{"formula": "ZnGaAlS4", "sg": "I-4", "case": "-1.2% biaxial strain in the (001) plane", "xc": "HSE06@PBE", "computed band gap [eV]": 4.04}
{"formula": "Cs2NaCo(CN)6", "sg": "#14", "xc": "r2SCAN", "conduction-band density-of-states effective mass [m₀]": 20, "effective conduction band density of states (300 K) [per cm³]": 2.2e+21, "splitting between the lowest and second-lowest conduction bands [eV]": 0.00, "effective mass (holes) [m₀]": 17, "hole density-of-states effective mass [m₀]": 17, "N_V (300 K) [per cm³]": 1.8e+21}